1. Ca2RhGa3 [P63/mmc]: DFT-r2SCAN states at the Fermi level 0.40 per eV per atom
2. Sn3Hf5 [P63/mcm, no. 193]: DFT-r2SCAN elastic constant (C11) 206 GPa, elastic constant (C12) 120 GPa, elastic constant (C13) 50.7 GPa, elastic constant (C33) 241 GPa, elastic constant (C44) 48.2 GPa
3. BSe [P-3m1]: r2SCAN+rVV10 shifted to the HSE06 gap refractive index at 589 nm (across c) 2.85, refractive index at 589 nm (along c) 2.33
4. Zn2CdSTe2 [I-4m2, no. 119], uniaxial strain ε = +3% along [001]: DFT-r2SCAN lowest optical phonon at the zone centre (negative if imaginary) 39.52 cm⁻¹
5. CaLa2ZrO6 [R-3]: SG4 (remark: doubtful) mean electron effective mass 2.59 m_e
6. LiO [P42/mnm]: DFT-r2SCAN (remark: doubtful: two programs disagree under PBEsol) lowest optical phonon at the zone centre (negative if imaginary) 123.2 cm⁻¹
7. NiTiSi4 [P4/mmm, no. 123]: DFT (LDA) density of states within about 0.2 eV of the Fermi level 0.369 states/eV per atom
8. AlCsBr4 [Pnma, no. 62], free holes: HSE06+SOC Seebeck coefficient at 900 K (doping 1e+18 per cm³) 786 μV/K, Seebeck coefficient at 900 K (doping 1e+19 per cm³) 588 μV/K, Seebeck coefficient at 900 K (doping 1e+20 per cm³) 390 μV/K, Seebeck coefficient at 900 K (doping 1e+21 per cm³) 196 μV/K
9. AgRbGeF6 [P312, no. 149]: r2SCAN+rVV10 formation energy -2.52 eV/atom
10. Al3In3P2As4 [C222, no. 21], S on the As site, x_S = 12.5%: DFT-r2SCAN lattice constant a 5.862 Å, lattice constant b 17.23 Å, lattice constant c 5.832 Å, mean distance from the doped site to its 4 nearest neighbours 2.548 Å, change in volume per atom -0.136 %
11. ZnRhCaGe2 [I-4m2, no. 119]: DFT-r2SCAN elastic constant (C11) 140 GPa, elastic constant (C12) 50.8 GPa, elastic constant (C13) 75.5 GPa, elastic constant (C33) 149 GPa, elastic constant (C44) 45.3 GPa, elastic constant (C66) 26.2 GPa
12. SnBeSb2 [I-42d, no. 122], at a temperature of 300 K: r2SCAN+rVV10 lattice thermal conductivity (a) 21 W/(m K), lattice thermal conductivity (b) 21 W/(m K), lattice thermal conductivity (c) 18 W/(m K)
13. Al10Ru2Ca(110) surface [Cmcm, no. 63], outermost layer 2 Al, subsurface Al: DFT-r2SCAN work function 4.28 eV
14. BiY3O6 [R-3, no. 148], electrons in the conduction band: HSE06+SOC (remark: The electrons are so heavy that they may hop rather than move in bands, which the calculation assumes) Seebeck coefficient at 900 K (doping 1e+18 per cm³) -756 μV/K, Seebeck coefficient at 900 K (doping 1e+19 per cm³) -557 μV/K, Seebeck coefficient at 900 K (doping 1e+20 per cm³) -358 μV/K, Seebeck coefficient at 900 K (doping 1e+21 per cm³) -149 μV/K
15. BiIn2PtBa2As2 [P3m1, no. 156]: r2SCAN+rVV10 net magnetic moment 0.00 μB/atom
16. Pd2NiZr [P63/mmc, no. 194]: DFT-r2SCAN net magnetic moment 0.00 μB/atom
17. CrVO4-type InPO4: DFT-r2SCAN mean electron effective mass 0.41 m_e
18. P-4m2 InGaAs2(100) [zincblende (110)] contacted by P-3m1 platinum diselenide (0001): r2SCAN+rVV10 with HSE06 band edges (remark: this method failed a lab check: a barrier's change between two metals on one substrate) electron barrier 0.34 eV, hole barrier 0.22 eV
19. AgIrF6 [I-4m2]: DFT-r2SCAN mean electron effective mass 17.00 m_e
20. Mg2TiPd3 [P4/mmm]: DFT-r2SCAN volume 15.9 Å³/atom
21. SiSeS [P21/c], at 300 K: r2SCAN+rVV10 lattice thermal conductivity 3.3 W/(m K), isotopically pure lattice thermal conductivity 3.4 W/(m K), lattice thermal conductivity in 100 nm grains 2.5 W/(m K), lattice thermal diffusivity 2.3 mm²/s, isochoric heat capacity 1.40 MJ/(m³ K), heat capacity weighted anharmonic linewidth percent of frequency 0.94
22. Sn3PdIr2Sc3 [P-62m, no. 189]: DFT-r2SCAN superconducting temperature at other mu star (0.10) 0.00 K, superconducting temperature at other mu star (0.16) 0.00 K
23. NaSiP [Cmcm]: DFT-r2SCAN interband ε2 (3 eV) 3.1, interband ε2 (5 eV) 14
24. KTlFeCl5 [C2/c]: r2SCAN+U+rVV10 formation energy -1.35 eV/atom